formula; space group; system; measured; method; remark; result
CdGa4As4S; #160; holes; -; r2SCAN + spin-orbit coupling; The undoped crystal's own electrons and holes change the coefficient by 10 μV/K or more up to 10¹⁸ per cm³ at 900 K, and the second set's often at heavier doping and lower temperature too. Those values hang on the gap, and on giving electrons and holes the same relaxation time. r2SCAN usually makes a gap too narrow. HSE06 gives these bands a gap of 1.17 eV; "maximum power factor divided by relaxation time at 300 K with a Seebeck coefficient magnitude of at least 100 μV/K 2.2 ×10¹⁰ W/(m K² s); maximum power factor divided by relaxation time at 600 K with a Seebeck coefficient magnitude of at least 100 μV/K 9.5 ×10¹⁰ W/(m K² s)"
Mg4CdSSe4; #44; -; -; DFT (PBEsol); -; heat of formation -1.11 eV per atom
KNa2MnBr6; #1; -; -; r2SCAN+U+rVV10; -; mean atomic spin moment of manganese including its induced spin density 4 μB
LiCrUS4; #74; -; -; hybrid DFT (HSE06); -; computed bandgap 1.34 eV
La2PdNiCu; #11; (010) face, t_film = 14.5 Å; -; DFT (PBEsol); -; "avg. NN distance r_NN 2.651 Å; slab thickness d between the centres of the outermost atoms 12.39 Å; shortest interatomic distance 2.418 Å"
L12 CrPd3; -; -; -; hybrid DFT (HSE06); not the ground state; min. optical phonon freq. at Γ (imag. as negative) 133.3 1/cm
LaY5In3; #193; -; -; DFT (r2SCAN); -; "saturation magnetisation μ_0M_s 0.12 T; spin polarization ratio at the Fermi level 53 %"
Cmcm BaPd(010) on Pmmn Cu3Sn(100); -; -; -; r2SCAN+rVV10; -; "W_sep 1.30 J m⁻²; minimum atom–atom distance between film and substrate 2.76 Å; ΔΦ (film relative to the substrate) -2.62 eV"
K5Bi4InSe2S8; #166; -; -; G0W0 with spin-orbit coupling; -; computed bandgap 1.70 eV
Nb5Mn; Cmmm; -; -; PBEsol+DMFT; -; computed bandgap 0.00 eV
CdTe; #181; -; "CdTe (F-43m): refractive index = 2.74 (single crystal, average index); CdTe (zincblende, F-43m): refractive index = 2.8 (300 K)"; r2SCAN+rVV10 shifted to the HSE06 gap; -; "ordinary index n_o at 589 nm (E ⊥ c) 3.41; index of refraction along c at a wavelength of 589 nm 3.71"
AgAsP2Se6; #148; -; -; r2SCAN+rVV10; -; "elastic shear modulus 10.0 GPa; modulus of elasticity in tension 26.7 GPa; Poisson's coefficient ν 0.33; ρ 4.90 g/cc; bulk modulus of elasticity 22.0 GPa; A^U 4.6"